Simulation summary

phonons alone in r2SCAN, at 300 K gives cubic Zr₃Sn [No. 221] a r2SCAN electron mean free path at room temperature of 2.6 nm.